DFT results

- Fe₄ZrSiGe [Cmmm]: HSE06 (remark: doubtful) conventional cell volume (Z = 4) 403.3 Å³